Computed values

## TiCrN$_2$ (R$\bar{3}$m, rhombohedral)
r2SCAN+SOC results
orbital moments (spins along c, Ti): -0.005 μB
orbital moments (spins along a, Ti): -0.008 μB

## CrMg$_{14}$CaO$_{16}$ (Pmmm, orthorhombic)
r2SCAN+SOC results
orbital moments (spins along c, Cr): -0.027 μB

## Pd$_3$IrNi$_4$ (I4/mmm, tetragonal)
r2SCAN+SOC results
orbital moments (spins along c, Ni): 0.077 μB
orbital moments (spins along a, Ni): 0.065 μB

## Heusler MnCo$_2$Ge
r2SCAN+SOC results
orbital moments (spins along a, Co): 0.021 μB
orbital moments (spins along a, Mn): 0.012 μB

## PtCo (Cmcm, orthorhombic)
r2SCAN+SOC results
orbital moments (spins along b, Co): 0.050 μB

## Na2Mn(CO3)(PO4) (P21/m)
r2SCAN+SOC results
orbital moments (spins along [1 0 −0.30], Mn): -0.022 μB

## Al$_2$AgCo (P4/mmm, tetragonal)
r2SCAN+SOC results
orbital moments (spins along c, Co): 0.022 μB

## Mn3Pd3Au2 (Pmmm)
r2SCAN+SOC results
orbital moments (spins along b, Au): 0.009 μB

## Al$_5$Mn$_2$Ta (I4/mmm, tetragonal)
r2SCAN+SOC results
orbital moments (spins along c, Ta): -0.016 μB

## MnPb$_2$F$_{11}$ (Ibam, orthorhombic)
r2SCAN+SOC results
orbital moments (spins along a, Mn): -0.032 μB

## Rh$_3$MnV$_2$ (Cmmm, orthorhombic)
r2SCAN+SOC results
orbital moments (spins along b, V): -0.013 μB
orbital moments (spins along c, V): -0.005 μB

## CoPd4Au (Pmmm)
r2SCAN+SOC results
orbital moments (spins along b, Co): 0.098 μB
orbital moments (spins along b, Au): 0.017 μB
orbital moments (spins along c, Co): 0.082 μB